Simulation summary

Q: What does r²SCAN give for Cr₅SiB₂ (space group I4/mcm, #140)?
A: The density is 6.15 g/cm³, the energy above competing phases is 27 meV/atom, the cohesive energy is 4.58 eV/atom and the states at Fermi level is 0.34 per eV per atom.

Task: estimate the rev-vdW-DF2 result for MgZrN₂ (space group I4₁/amd, #141).
Answer: density 5.21 g/cm³ and energy above competing phases -86 meV/atom

Q: What does r²SCAN+rVV10 give for a-La₂O₃-Al₂O₃ (48 mol% Al₂O₃, balance La₂O₃) (remark: a learned potential made the glass)?
A: The density is 5.036 g/cm³, the Young's modulus is 93.0 GPa, the mean coordination of the cations is 5.62, the mean bond length is 2.244 Å and the formation energy is -3.51 eV/atom.

Task: estimate the r²SCAN result for RhCu₃Pd₂ (space group P4/mmm, #123).
Answer: density 10.64 g/cm³, mean distance to the nearest neighbour 2.616 Å, lattice constant a 2.723 Å, lattice constant c 10.66 Å and mean distance from the Cu site to its 12 nearest neighbours 2.654 Å

Task: estimate the r²SCAN+rVV10 result for a-Ge₄₇Te₄₀In₁₃ (remark: a learned potential made the glass).
Answer: density 5.66 g/cm³

Q: What does r²SCAN+rVV10 give for a-Te₅₈Se₂₆As₁₆ (remark: a learned potential made the glass)?
A: The density is 5.28 g/cm³.

Q: What does r²SCAN give for Cs₂RuO₄ (space group Pnma, #62)?
A: The density is 4.51 g/cm³, the energy above competing phases is -60 meV/atom and the cohesive energy is 4.22 eV/atom.

Task: estimate the r²SCAN result for TaPt6Zn (space group P4/mmm).
Answer: density 19.38 g/cm³, energy above competing phases -46 meV/atom, cohesive energy 6.09 eV/atom and states at Fermi level 0.50 per eV per atom

Task: estimate the r²SCAN result for ordered Cd₀.₂Hg₀.₈S₀.₄Se₀.₆ (space group Imm2, #44).
Answer: density 7.218 g/cm³, mean distance to the nearest neighbour 2.610 Å, lattice constant a 4.297 Å, lattice constant b 4.300 Å, lattice constant c 30.27 Å and mean distance from the Hg site to its 4 nearest neighbours 2.636 Å

Q: What does r²SCAN give for ordered Mo₀.₅W₀.₅CrNi (space group Imm2, #44) (superlattice period 1 + 1)?
A: The density is 11.20 g/cm³, the mean distance to the nearest neighbour is 2.444 Å, the lattice constant a is 4.561 Å, the lattice constant b is 4.769 Å, the lattice constant c is 6.829 Å and the mean distance from W to its 16 nearest neighbours is 2.798 Å.

Q: What does r²SCAN+rVV10 give for GaC (space group C2)?
A: The density is 4.85 g/cm³, the energy above competing phases is 39 meV/atom, the cohesive energy is 5.33 eV/atom and the states at Fermi level is 0.13 per eV per atom.

Q: What does r²SCAN+rVV10 give for MgF₂ (space group P2/m, #10)?
A: The density is 3.10 g/cm³, the energy above competing phases is 106 meV/atom and the cohesive energy is 4.96 eV/atom.
As measured, MgF2 (P42/mnm) has a cohesive energy of 4.91 eV per atom (heats of formation). As measured, MgF2 (sellaite, P42/mnm) has a density of 3.14 g/cm³.

Task: estimate the HSE06 result for CaGeBr₆ (space group Fm3̄m, #225).
Answer: density 3.163 g/cm³, mean distance to the nearest neighbour 2.528 Å, lattice constant a 10.75 Å and mean distance from the Ca site to its 6 nearest neighbours 2.903 Å

Q: What does r²SCAN give for Co₂Pt₈Be₇Ga₃ (space group Pmmm, #47)?
A: The density is 13.61 g/cm³, the energy above competing phases is 49 meV/atom, the cohesive energy is 5.13 eV/atom and the states at Fermi level is 0.22 per eV per atom.

Q: What does r²SCAN give for ScTi4N5 (space group C2/m)?
A: The density is 5.19 g/cm³, the energy above competing phases is 6 meV/atom, the cohesive energy is 6.66 eV/atom and the states at Fermi level is 0.35 per eV per atom.

Task: estimate the r²SCAN result for Zr₅WZn₂ (space group I4/mmm, #139).
Answer: density 8.196 g/cm³, mean distance to the nearest neighbour 2.932 Å, lattice constant a 4.884 Å, lattice constant c 13.09 Å and mean distance from the Zr site to its 14 nearest neighbours 3.136 Å

Task: estimate the r²SCAN+rVV10 result for amorphous In70Hf30 oxide (remark: a learned potential made the glass).
Answer: density 7.610 g/cm³, Young's modulus 110.347 GPa, mean coordination of the cations 5.749, mean bond length 2.134 Å and formation energy -2.412 eV/atom

Task: estimate the r²SCAN+U result for orthorhombic CuGeO₃.
Answer: density 5.07 g/cm³
Experimentally, CuGeO3 (Pmma) has a density of 5.11 g/cm³.

Task: estimate the r²SCAN+rVV10 result for SrCaLaBiO₆ (space group Pc, #7).
Answer: density 6.44 g/cm³, energy above competing phases -26 meV/atom and cohesive energy 5.51 eV/atom

Q: What does r²SCAN give for Ti₄AuSnC₂ (space group P6̄m2, #187)?
A: The density is 7.68 g/cm³.

Task: estimate the r²SCAN result for CaAg2Ga3 (space group P6/mmm).
Answer: density 6.720 g/cm³, mean distance to the nearest neighbour 2.793 Å, lattice constant a 5.474 Å, lattice constant c 4.427 Å and mean distance from the Ca site to its 18 nearest neighbours 3.400 Å

Q: What does r²SCAN give for FePtSb₆ (space group Pn3̄, #201)?
A: The density is 8.28 g/cm³, the energy above competing phases is -16 meV/atom and the cohesive energy is 3.42 eV/atom.

Q: What does r²SCAN+rVV10 give for Rh₂ZrS₅ (space group P1̄, #2)?
A: The density is 5.02 g/cm³, the energy above competing phases is 103 meV/atom and the cohesive energy is 5.10 eV/atom.

Task: estimate the r²SCAN result for Mn₂₂CoB₆ (space group Fm3̄m, #225).
Answer: density 6.87 g/cm³, cohesive energy 4.05 eV/atom and states at Fermi level 0.608 per eV per atom

Task: estimate the r²SCAN+rVV10 result for a-Te₇₄Sb₂₆ (remark: a learned potential made the glass).
Answer: density 5.91 g/cm³

Q: What does r²SCAN give for Hg₅Ga₁₆Ge₃As₂₄ (space group Pmm2, #25)?
A: The density is 6.02 g/cm³, the energy above competing phases is 55 meV/atom, the cohesive energy is 2.93 eV/atom and the states at Fermi level is 0.21 per eV per atom.

Task: estimate the r²SCAN result for LaPt5Ge2 (space group Immm).
Answer: density 14.70 g/cm³, energy above competing phases 31 meV/atom, cohesive energy 5.77 eV/atom and states at Fermi level 0.45 per eV per atom

Task: estimate the r²SCAN+rVV10 result for amorphous Y₂O₃-doped HfO₂ (7.5 mol% Y₂O₃) (remark: a learned potential made the glass).
Answer: density 9.034 g/cm³, Young's modulus 147.300 GPa, mean coordination of the cations 6.448, mean bond length 2.135 Å and formation energy -3.758 eV/atom

Q: What does r²SCAN give for La3Al4O7 (space group I4/mmm)?
A: The density is 5.83 g/cm³, the energy above competing phases is 217 meV/atom, the cohesive energy is 6.17 eV/atom and the states at Fermi level is 0.26 per eV per atom.

Q: What does r²SCAN give for amorphous Zr71Mo19Si10 (remark: a learned potential made the glass)?
A: The density is 6.851 g/cm³, the mean coordination is 12.253, the mean bond length is 3.103 Å and the formation energy is -0.066 eV/atom.

Task: estimate the r²SCAN result for CaZn2CoTe4 (space group P3m1).
Answer: density 5.63 g/cm³, energy above competing phases 99 meV/atom, cohesive energy 3.05 eV/atom and states at Fermi level 0.15 per eV per atom

Q: What does r²SCAN give for LaCo2Ge (space group P63/mmc)?
A: The density is 7.12 g/cm³.